Computed values

Within r²SCAN+rVV10, a hexagonal Mg(10-11)/cubic CaO(100) junction (remark: this method failed a lab check: work of separation) is found to have a work of separation of 0.575 J/m2.
Within r²SCAN+rVV10, a TaN(10-10) (P-62m)/rhombohedral B(10-11) junction (remark: this method failed a lab check: work of separation) is found to have a work of separation of 4.69 J/m2.
Within r²SCAN+rVV10, a hexagonal HfB2(10-11)/orthorhombic RuB2(100) junction is found to have a work of separation of 3.81 J/m2, a shortest film–substrate distance of 1.81 angstrom and a Φ(HfB2) − Φ(RuB2) of -0.796 eV.
a monoclinic NbTe2(20-1)/orthorhombic Ge2ON2(110) junction was studied in r²SCAN+rVV10 (remark: this method failed a lab check: work of separation), where its work of separation equals 0.49 J/m2.
Within r²SCAN+rVV10, P4/mmm SrNb4O6(001) on P-3m1 Nd2O2S(0001) (remark: this method failed a lab check: work of separation) is found to have a work of separation of 0.999 J/m2.
Within r²SCAN+rVV10, Fm-3m TiN(100) on Pnnm OsAs2(101) (remark: this method failed a lab check: work of separation) is found to have a work of separation of 1.55 J/m2.
Within r²SCAN+rVV10, Fm-3m GeTe(100) on Fm-3m NiO(100) is found to have a work of separation of 0.967 J/m2, a shortest film–substrate distance of 2.61 angstrom and a dipole-induced potential shift at the interface of -0.288 eV.
a tetragonal CuMnAs(001)/tetragonal Cu2WS4(001) junction was studied in r²SCAN+rVV10 (remark: this method failed a lab check: work of separation), where its work of separation equals 1.04 J/m2.
a wurtz-stannite Cu2ZnSiS4(010)/monoclinic Bi2Se3O10(110) junction was studied in r²SCAN+rVV10, where its work of separation equals 0.23 J/m2, its shortest film–substrate distance equals 2.10 angstrom and its dipole-induced potential shift at the interface equals 0.82 eV.
Within r²SCAN+rVV10, an ε-ZnO2H2(010)/hexagonal WSe2(0001) junction is found to have a work of separation of 0.323 J/m2, a shortest film–substrate distance of 2.69 angstrom and a dipole-induced potential shift at the interface of 0.646 eV.
a rhombohedral SrZrN2(10-14)/cubic PbS(110) junction was studied in r²SCAN+rVV10, where its work of separation equals 0.772 J/m2, its shortest film–substrate distance equals 2.30 angstrom and its dipole-induced potential shift at the interface equals -1.14 eV.
a bcc Li(100)/tetragonal Co2B(110) junction, lattice match 4 was studied in r²SCAN+rVV10, where its work of separation equals 2.67 J/m2, its shortest film–substrate distance equals 2.39 angstrom and its Φ(Li) − Φ(Co2B) equals -1.86 eV.
Within r²SCAN+rVV10, an orthorhombic Pd3Te2(010)/tetragonal PbTiO3(100) junction (remark: this method failed a lab check: work of separation) is found to have a work of separation of 0.952 J/m2.
Within r²SCAN+rVV10, an orthorhombic Ir3Si4(100)/pyrite-type PdAs2(100) junction is found to have a work of separation of 2.13 J/m2, a shortest film–substrate distance of 2.29 angstrom and a Φ(Ir3Si4) − Φ(PdAs2) of -0.66 eV.
Within r²SCAN+rVV10, the ZrC(001)–Ru(0001) interface is found to have a work of separation of 3.42 J/m2, a min(W_sep, 2γ_metal) of 3.42 J/m2, a Young–Dupré contact angle of 87 ° and an interfacial distance of 1.56 angstrom.
Within r²SCAN+rVV10, I4/mcm SrS2(100) on Pnma Cd2GeAs4(100) is found to have a work of separation of 0.86 J/m2, a shortest film–substrate distance of 2.77 angstrom and a dipole-induced potential shift at the interface of -0.66 eV.
Within r²SCAN+rVV10, Pnma SrRuO3(101) on F-43m BN(100) (remark: this method failed a lab check: work of separation) is found to have a work of separation of 3.70 J/m2.
a tetragonal Ga2AsP(112) [zincblende (110)]/tetragonal CuAlSe2(110) junction, lattice match 2 was studied in r²SCAN+rVV10, where its work of separation equals 1.46 J/m2, its shortest cross-interface distance d_min equals 2.21 angstrom and its dipole-induced energy shift at the interface equals -0.11 eV.
Within r²SCAN+rVV10, Im-3m Mo(111) on P-3m1 CaMg2Sb2(0001) (remark: this method failed a lab check: work of separation) is found to have a work of separation of 2.77 J/m2.
Within r²SCAN+rVV10, P4mm PbTiO3(100) on Pm-3m RbGeI3(110) is found to have a work of separation of 0.227 J/m2, a shortest film–substrate distance of 3.04 angstrom and a dipole-induced potential shift at the interface of 0.277 eV.
Within r²SCAN+rVV10, a rock-salt KF(100)/chalcopyrite AgAlTe2(110) junction is found to have a work of separation of 0.378 J/m2, a shortest film–substrate distance of 1.73 angstrom and a dipole-induced potential shift at the interface of -1.47 eV.
Within r²SCAN+rVV10, a cubic HfW2(100)/hexagonal Zr5Ge3(10-10) junction is found to have a work of separation of 4.64 J/m2, a shortest film–substrate distance of 2.61 angstrom and a Φ(HfW2) − Φ(Zr5Ge3) of 0.62 eV.
Within r²SCAN+rVV10, a hexagonal MoSe2(0001)/zircon-type ZrSiO4(100) junction is found to have a work of separation of 0.402 J/m2, a shortest film–substrate distance of 2.97 angstrom and a dipole-induced potential shift at the interface of -0.230 eV.
Within r²SCAN+rVV10, F-43m AlP(110) on P31c Si3N4(10-10) is found to have a work of separation of 1.84 J/m2, a shortest film–substrate distance of 1.88 angstrom and a dipole-induced potential shift at the interface of 1.01 eV.